DFT results

| Compound | Space group | Case | Method | Remark | Result |
|---|---|---|---|---|---|
| CoTe2 (cobalt ditelluride) | Pnma | - | DFT (r2SCAN) | - | shear modulus 38 GPa; Young's modulus 95 GPa |
| SnF4 (tin tetrafluoride) | Ccce | - | r2SCAN+rVV10 | - | exfoliation energy 15.4 meV/Å²; exfoliation energy 36 meV/atom; exfoliation energy from a better stacking 18.4 meV/Å²; layer ionisation energy 10.49 eV |
| CrCmOS2 | C2/m | - | DFT (r2SCAN) | - | energy above hull 0.0 meV/atom; cohesive energy 5.37 eV/atom; density 7.63 g/cm³; net moment 0.00 μB per formula unit; formation energy with spin-orbit coupling -2.156 eV/atom |
| NbNiSi3 | Cmmm | +0.8% uniaxial strain along [001] | DFT (r2SCAN) | - | volume 14.3 Å³ per atom |
| Fe3Zr2Si(0001) surface | P63/mmc | half a plane of Si termination above Zr | DFT (r2SCAN) | - | work function 3.55 eV |
| β-Zn2V2O7 | C2/m | holes | HSE06 with spin–orbit coupling | - | highest power factor over relaxation time (300 K) 15 ×10¹⁰ W/(m K² s); highest power factor over relaxation time (600 K) 36 ×10¹⁰ W/(m K² s); highest power factor over relaxation time (900 K) 45 ×10¹⁰ W/(m K² s) |
| AuS2Br2 | P-1 | - | r2SCAN+rVV10 | - | mean electron effective mass 1.00 electron masses |
| AcB12H12 | P31c | - | hybrid DFT (HSE06) | - | computed gap of one spin 6.73 eV |
| NaCuS2O8 | C2/m | - | DFT (r2SCAN) | - | field gradient Vzz (Na) -0.98 ×10²¹ V/m²; field gradient's asymmetry (Na) 0.59; quadrupole coupling size (Na) 2.46 MHz; highest NQR line (Na) 1.30 MHz; field gradient Vzz (Cu) -1.27 ×10²¹ V/m²; field gradient's asymmetry (Cu) 0.34 |
| amorphous Ta-Ir-Si alloy (21 at.% Ir and 14 at.% Si, balance Ta) | - | - | DFT (r2SCAN) | a learned potential made the glass | density 15.901 g/cm³; mean coordination 12.337; mean bond length 2.897 Å; formation energy -0.316 eV/atom |
| BaAl2O4 | P6322 | -2.4% biaxial strain in the (0001) plane | optPBE-vdW | doubtful | hole mass (harmonic mean over directions) 1.972 m_e |
| Mo2BGa | P63/mmc | - | PET-OMat-S (machine-learned potential) | - | formation energy -0.23 eV per atom |
| HfCo2Ga3 | P6/mmm | - | DFT (r2SCAN) | - | mean Bader charge (Hf) 1.57 e; mean Bader charge (Co) -0.62 e; mean Bader charge (Ga) -0.11 e |
| Mg15ZnO16 | P4/mmm | at 300 K | DFT (r2SCAN) | - | median free path (heat carriers) 88 nm; median speed (heat carriers) 5.5 km/s; median lifetime (heat carriers) 12 ps |
| ordered RbZnAs0.5P0.5 | P-6m2 | O_As | r2SCAN+rVV10 with HSE06 band edges | further charges may be stable | zero phonon line (hole capture at charge -1) 0.93 eV; relaxation energy (hole capture at charge -1) 0.44 eV; mean phonon energy (hole capture at charge -1) 22 meV; lower bound on the Huang Rhys factor (hole capture at charge -1) 20.3; classical barrier to nonradiative capture (hole capture at charge -1) 0.13 eV; emission peak if radiative (hole capture at charge -1) 0.48 eV |
| Ag2EuGeSi | I4mm | - | MS-PBEl | - | formation energy -0.39 eV per atom |
| ordered ZnSe0.2S0.8 | P3m1 | - | DFT (r2SCAN) | - | largest longitudinal e 0.15 C/m²; largest longitudinal d 1.7 pC/N; largest shear d 3.3 pC/N; size of hydrostatic d 0.5 pC/N; largest longitudinal g 21.8 mV m/N; largest thickness coupling k2 0.2 % |
| ScAgSbS4 | Imma | - | DFT (r2SCAN) | - | plasma frequency 2.28 eV; rms Fermi velocity 3.86 ×10⁵ m/s; resistivity times mean free path 38.0 ×10⁻¹⁶ Ω m²; lowest plasma frequency 1.82 eV; highest plasma frequency 2.68 eV; resistivity times mean free path along best axis 30.9 ×10⁻¹⁶ Ω m² |
| Mn (manganese metal) | P4132 | (1 0 0) surface plane, 2 Mn termination above Mn | DFT (r2SCAN) | - | surface energy 1.86 J/m² |
| SiTe2O8 | P2 | - | hybrid DFT (HSE06) | - | computed band gap 3.24 eV |
| Ac4NiAl3O12 | I4/mmm | - | r2SCAN+U | - | mean Bader basin volume (Ni) 7.2 Å³; mean Bader basin volume (Al) 3.2 Å³; mean Bader basin volume (Ac) 18.9 Å³; mean Bader basin volume (O) 11.7 Å³ |
| Cd2GeS4 | I-42m | - | r2SCAN+rVV10 | - | band centre from the valence band top (filled shells, S 3p) -1.95 eV |
| Ag8Zn3Sc4ZrF28 | P1 | (010) surface | DFT (r2SCAN) | may be polar | surface energy 0.48 J/m² |
| Cs3At2Br | P-3m1 | - | r2SCAN+rVV10 | - | energy above hull 47 meV/atom; density 4.50 g/cm³; formation energy with spin-orbit coupling -1.643 eV/atom |